First-principles data

GGA-PBEsol run on β-O₃W [Pbcn] finished: conventional cell volume (32 atoms) = 437.8 Å³
LDA run on FLaTe [P6̄m2] finished: conventional cell volume = 68.36 Å³, number of formula units Z = 1
r2SCAN+rVV10 run on Cd₃Cl₂S₂ [I2₁3] finished: conventional cell volume = 665.3 Å³, number of atoms in the cell = 28, volume per atom = 23.76 Å³
AM05 run on rock-salt MgS [Fm-3m] finished: conventional cell volume = 140.0 Å³, number of formula units Z = 4